V5Al8 (space group Fmm2) / DFT (r2SCAN) / nearest neighbours (V–Al): 2.61 Å
ScZrRu (space group C2/m) / DFT (r2SCAN) / nearest neighbours (Zr–Ru): 2.67 Å / nearest neighbours (Sc–Ru): 2.81 Å